At the r2SCAN meta-GGA level, Mg₄RhCu [I422] shows an ε2^inter(3 eV) of 9.6 and an ε2^inter(5 eV) of 3.4. According to r2SCAN meta-GGA, BaRu₂Ga₂C [P4/mmm] has an ε2^inter(0.5 eV) of 25, an ε2^inter(0.75 eV) of 23, an ε2^inter(1 eV) of 27, an ε2^inter(1.25 eV) of 29, an ε2^inter(1.5 eV) of 20 and an ε2^inter(2 eV) of 16. At the r2SCAN meta-GGA level, SrTaO₃ [Imma] shows an ε2^inter(0.5 eV) of 0.68, an ε2^inter(0.75 eV) of 0.21, an ε2^inter(1 eV) of 0.12, an ε2^inter(1.25 eV) of 0.10, an ε2^inter(1.5 eV) of 0.09 and an ε2^inter(2 eV) of 0.17. At the r2SCAN meta-GGA level, CaLaAl2 [Amm2] shows an ε2^inter(0.5 eV) of 40, an ε2^inter(0.75 eV) of 29, an ε2^inter(1 eV) of 26, an ε2^inter(1.25 eV) of 27, an ε2^inter(1.5 eV) of 22 and an ε2^inter(2 eV) of 15. At the r2SCAN meta-GGA level, La₂Ru₂Si₂C [C2/m] shows an ε2^inter(3 eV) of 14 and an ε2^inter(5 eV) of 8.3. According to r2SCAN meta-GGA, MnPd₆Pt [Fm3̄m] has an ε2^inter(3 eV) of 11 and an ε2^inter(5 eV) of 5.8. According to r2SCAN meta-GGA, La₂CuAgAs₂O₂ [P4̄m2] has an ε2^inter(3 eV) of 8.3 and an ε2^inter(5 eV) of 4.7. At the r2SCAN meta-GGA level, CaNi₂CuGa₄ [R3̄m] shows an ε2^inter(3 eV) of 11 and an ε2^inter(5 eV) of 11. According to r2SCAN meta-GGA, RuPdAl₂ [P4/mmm] has an ε2^inter(0.5 eV) of 8.6, an ε2^inter(0.75 eV) of 13, an ε2^inter(1 eV) of 19, an ε2^inter(1.25 eV) of 15, an ε2^inter(1.5 eV) of 17 and an ε2^inter(2 eV) of 20. According to r2SCAN meta-GGA, Ca₄Y₃S₈ [C2/m] has an ε2^inter(3 eV) of 0.25 and an ε2^inter(5 eV) of 4.6. At the r2SCAN meta-GGA level, HfZr₂C₃ [C2/m] shows an ε2^inter(3 eV) of 10 and an ε2^inter(5 eV) of 9.8. According to r2SCAN meta-GGA, Ag₄ZnGa₅ [C2/m] has an ε2^inter(0.5 eV) of 119, an ε2^inter(0.75 eV) of 82, an ε2^inter(1 eV) of 57, an ε2^inter(1.25 eV) of 42, an ε2^inter(1.5 eV) of 33 and an ε2^inter(2 eV) of 19. According to r2SCAN meta-GGA, W₃B₂ [Immm] has an ε2^inter(3 eV) of 18 and an ε2^inter(5 eV) of 13. At the r2SCAN+rVV10 level, NH₄Te₂ [I4̄2m] shows an ε2^inter(0.5 eV) of 25, an ε2^inter(0.75 eV) of 5.2, an ε2^inter(1 eV) of 1.9, an ε2^inter(1.25 eV) of 0.95, an ε2^inter(1.5 eV) of 0.56 and an ε2^inter(2 eV) of 0.26. According to r2SCAN meta-GGA, Ti₃Ni₂IrGa₃ [P6̄2m] has an ε2^inter(0.5 eV) of 26, an ε2^inter(0.75 eV) of 21, an ε2^inter(1 eV) of 30, an ε2^inter(1.25 eV) of 23, an ε2^inter(1.5 eV) of 23 and an ε2^inter(2 eV) of 30. According to r2SCAN meta-GGA, Mg₂Ir₂PdZn₅ [P4/mbm] has an ε2^inter(3 eV) of 10 and an ε2^inter(5 eV) of 8.2. At the r2SCAN+rVV10 level, Cs₄Hg₃Br₁₀ [I4/mmm] shows an ε2^inter(0.5 eV) of 0.10, an ε2^inter(0.75 eV) of 0.07, an ε2^inter(1 eV) of 1.0, an ε2^inter(1.25 eV) of 1.5, an ε2^inter(1.5 eV) of 1.1 and an ε2^inter(2 eV) of 0.79. According to r2SCAN meta-GGA, MnPdZn₂ [Fm3̄m] has an ε2^inter(3 eV) of 9.3 and an ε2^inter(5 eV) of 6.1. According to r2SCAN meta-GGA, Ca₄Mg₃Ir₂ [C2/m] has an ε2^inter(0.5 eV) of 56, an ε2^inter(0.75 eV) of 46, an ε2^inter(1 eV) of 29, an ε2^inter(1.25 eV) of 21, an ε2^inter(1.5 eV) of 18 and an ε2^inter(2 eV) of 10. At the r2SCAN meta-GGA level, Nb₂NiRh₃ [Cmmm] shows an ε2^inter(3 eV) of 29 and an ε2^inter(5 eV) of 9.8. According to r2SCAN meta-GGA, La₂NiIr [Amm2] has an ε2^inter(3 eV) of 16 and an ε2^inter(5 eV) of 7.6. At the r2SCAN+rVV10 level, SrCaNiGa [R3m] shows an ε2^inter(0.5 eV) of 63, an ε2^inter(0.75 eV) of 21, an ε2^inter(1 eV) of 15, an ε2^inter(1.25 eV) of 16, an ε2^inter(1.5 eV) of 12 and an ε2^inter(2 eV) of 7.9. According to r2SCAN meta-GGA, ordered MgTa₀.₅Nb₀.₅N₂ [P2/m] has an ε2^inter(3 eV) of 7.4 and an ε2^inter(5 eV) of 3.2. According to r2SCAN meta-GGA, Pd₅Zn₆ [Immm] has an ε2^inter(3 eV) of 7.7 and an ε2^inter(5 eV) of 5.8. At the r2SCAN meta-GGA level, ordered Mg₀.₅Zn₄.₅Ag [P6/mmm] shows an ε2^inter(0.5 eV) of 70, an ε2^inter(0.75 eV) of 56, an ε2^inter(1 eV) of 55, an ε2^inter(1.25 eV) of 44, an ε2^inter(1.5 eV) of 35 and an ε2^inter(2 eV) of 29. At the r2SCAN meta-GGA level, Ta₄Nb₃Pd [P4/mmm] shows an ε2^inter(0.5 eV) of 104, an ε2^inter(0.75 eV) of 74, an ε2^inter(1 eV) of 51, an ε2^inter(1.25 eV) of 38, an ε2^inter(1.5 eV) of 26 and an ε2^inter(2 eV) of 19. At the r2SCAN meta-GGA level, MgRh₃Zn₄ [P4/mmm] shows an ε2^inter(0.5 eV) of 37, an ε2^inter(0.75 eV) of 28, an ε2^inter(1 eV) of 27, an ε2^inter(1.25 eV) of 25, an ε2^inter(1.5 eV) of 23 and an ε2^inter(2 eV) of 19. According to r2SCAN meta-GGA, MnNiSb₂ [P3̄m1] has an ε2^inter(0.5 eV) of 95, an ε2^inter(0.75 eV) of 51, an ε2^inter(1 eV) of 34, an ε2^inter(1.25 eV) of 27, an ε2^inter(1.5 eV) of 27 and an ε2^inter(2 eV) of 20. According to r2SCAN meta-GGA, Pt6AgZn [P4/mmm] has an ε2^inter(3 eV) of 11 and an ε2^inter(5 eV) of 4.6. At the r2SCAN meta-GGA level, ThIrIn₅ [P4/mmm] shows an ε2^inter(0.5 eV) of 43, an ε2^inter(0.75 eV) of 28, an ε2^inter(1 eV) of 22, an ε2^inter(1.25 eV) of 18, an ε2^inter(1.5 eV) of 18 and an ε2^inter(2 eV) of 24. According to r2SCAN meta-GGA, Ti₃NbGe₂C₂ [P3m1] has an ε2^inter(0.5 eV) of 39, an ε2^inter(0.75 eV) of 35, an ε2^inter(1 eV) of 34, an ε2^inter(1.25 eV) of 24, an ε2^inter(1.5 eV) of 20 and an ε2^inter(2 eV) of 16. According to r2SCAN meta-GGA, praseodymium monosilicide [Pnma] has an ε2^inter(0.5 eV) of 26, an ε2^inter(0.75 eV) of 20, an ε2^inter(1 eV) of 16, an ε2^inter(1.25 eV) of 15, an ε2^inter(1.5 eV) of 19 and an ε2^inter(2 eV) of 15.